Calculated properties

Calculations on TaZnGa2 (P4/mmm) with r²SCAN yield a shear modulus of 56 GPa and a Young's modulus of 148 GPa.

With HSE, we obtain for Pt3Zn (I4/mmm) a density of states within about 0.2 eV of the Fermi level of 0.811 states/eV per atom and a mean Fermi velocity of 3.509 10⁵ m/s.